Task: estimate the PET-OMat-S (machine-learned potential) result for Ag$_3$Cu$_3$Sn$_2$ (space group R3m).
Answer: cell volume per atom 17.1 Å³ per atom

Task: estimate the DFT (r2SCAN) result for BaSe$_3$Y$_2$ (space group P$\bar{3}$m1) (P3m1 chemical order, 33% hetero-pairs).
Answer: cell volume per atom 27.2 Å³ per atom